formula & symmetry & case & theory & result \\
\hline
C16H11BrO & P21/c & - & rev-vdW-DF2 & hole effective mass (harmonic mean over directions) 4.964 mₑ \\
CuIr$_{4}$La$_{2}$As$_{3}$ & P$\bar{4}$m2 & - & r²SCAN & La 5d PDOS per atom integrated over occupied states 2.2; centroid of the occupied La 5d PDOS (E$_{F}$ = 0) -3.15 eV; La 4f PDOS per atom integrated over occupied states 0.2; centroid of the occupied La 4f PDOS (E$_{F}$ = 0) -2.13 eV; Ir 5d PDOS per atom integrated over occupied states 8.0; centroid of the occupied Ir 5d PDOS (E$_{F}$ = 0) -3.20 eV \\
C$_{10}$H$_{6}$O$_{6}$ & C2/c & 6 GPa & DD-PBE0 & calculated minimum direct energy gap 4.010 eV \\
Co2Pd2O7 & Fd-3m & - & r2SCAN+U & mean phonon frequency 375 cm^-1; Debye temperature from the mean phonon frequency 720 K; largest phonon band gap 105 cm^-1; energy of zero-point lattice vibrations 69.8 meV per atom; gravimetric heat capacity at constant volume (298 K) 0.465 J/(g K) \\
Au$_{6}$RhHf$_{2}$ & C2/m & - & r²SCAN & optical reflectivity R at 450 nm 50 %; optical reflectivity R at 550 nm 51 %; optical reflectivity R at 633 nm 52 %; optical reflectivity R at 650 nm 53 % \\
marcasite-type cobalt diantimonide & - & - & r²SCAN & incompressibility 107 GPa \\
V$_{2}$CuS$_{4}$ & P3m1 & - & r2SCAN+rVV10 & largest local moment 0.69 Bohr magnetons; μ$_{0M}$ 0.00 T; abs(P(E$_{F}$)) 0.00 %; energy gain of the FM state over the most stable alternative spin configuration -16 meV per magnetic atom \\
Sn$_{3}$PtS$_{8}$ & R$\bar{3}$m & - & r2SCAN+rVV10 & gravimetric heat capacity at constant volume (298 K) 0.332 J/(g K) \\
TcMgCeN$_{3}$ & P2$_{1}$/m & - & r²SCAN & CBM effective mass 2.00 mₑ \\
AuNi$_{4}$La$_{2}$Sb$_{3}$ & P$\bar{4}$m2 & neutral Ni-site vacancy (site 1 of 3), 30 atoms per supercell & r²SCAN & density of states N(E) averaged over approximately E$_{F}$ ± 0.4 eV 0.545 states/eV per atom \\
SrCu5Ga7 & Imm2 & - & r²SCAN & partial DOS of Sr 4d states at E$_{F}$ per eV and Sr atom 0.35; partial DOS of Cu 3d states at E$_{F}$ per eV and Cu atom 0.091; partial DOS of Ga 4s states at E$_{F}$ per eV and Ga atom 0.088; partial DOS of Ga 4p states at E$_{F}$ per eV and Ga atom 0.25 \\
Y$_{2}$DyNa$_{3}$S$_{6}$ & C2/m & - & r²SCAN & formation energy from the elements -2.1 eV atom⁻¹ \\
CaSrSb$_{4}$ & P$\bar{1}$ & biaxially strained by +1% in the (001) plane & optB88-vdW & strain energy E$_{s}$ 1.427 meV per atom; direction-averaged in-plane stress σ$_{ip}$ (positive for tension) 0.731 GPa \\
zinc hexafluorostannate & R$\bar{3}$ & T = 600 K & r²SCAN & κ$_{lat}$ 2.6 W/mK; κ$_{lat}$ without phonon-isotope scattering 2.6 W/mK; phonon thermal conductivity for a grain size of 100 nm 2.4 W/mK; lattice thermal diffusivity 0.89 mm²/s; C$_{V}$ 2.97 MJ/(m³ K); anharmonic phonon linewidth as a percentage of phonon frequency (weighted by heat capacity) 7.5 \\
ZnNi$_{3}$YB(10$\bar{1}$1) slab & P6/mmm & spin-unpolarized & r²SCAN & surface energy γ 1.9 J/m² \\
RbCl(100) [Fm$\bar{3}$m]/AgScSe$_{2}$(10$\bar{1}$0) [P$\bar{3}$m1] heterojunction & - & - & r2SCAN+rVV10 with HSE06 band edges & VBO (film − the substrate) -2.49 eV; CBO (film − the substrate) 2.45 eV \\
TiCaF$_{5}$(1 1 $\bar{2}$) slab & C2/c & top layer F, then F and F, from the bulk band edges & HSE06 & VBM depth below vacuum 6.1 eV \\
PtAl(100) [P2$_{1}$3] with a TaN(100) [Fm$\bar{3}$m] overlayer & - & - & r2SCAN+rVV10 & ideal work of separation (W$_{sep}$) 2.23 J/m²; shortest distance across the interface 2.63 Å; work function difference (film minus the substrate) -1.41 eV \\
Zr2NiGeSi & C2/m & - & r²SCAN & mean Bader atomic volume of zirconium 14.8 Å3; mean Bader atomic volume of nickel 14.4 Å3; mean Bader atomic volume of germanium 17.7 Å3; mean Bader atomic volume of silicon 20.5 Å3 \\
CaLaMgTaO6 & Pc & - & HSE06 & ε$_{∞}$ 3.94; n 1.99; optical anisotropy Δn 0.025; R (below E$_{g}$) 0.109; electronic polarizability α$_{e}$ 14.6 Å³ per formula unit \\
AuFe$_{2}$MnN & P4/mmm & - & r²SCAN & ρλ along the worst axis 24.6 ×10⁻¹⁶ Ω m²; spin polarization P of the electric current 50 % \\
Sc2Fe2CSn2 & C2/m & (010) surface, 8.4 Å film & r2SCAN+rVV10 & magnetic moment 0.6 μ_B/atom \\
GaAgMg$_{3}$ & C2/m & - & r²SCAN & optical reflectivity R at 450 nm 82 %; optical reflectivity R at 550 nm 81 %; optical reflectivity R at 633 nm 80 %; optical reflectivity R at 650 nm 80 % \\
BiAl2S4 & P4/nnc & interstitial H & r2SCAN with HSE06 band edges & E$_{ZPL}$ (hole capture, initial charge -1) 2.10 eV; relaxation energy E$_{rel}$ (hole capture, initial charge -1) 1.67 eV \\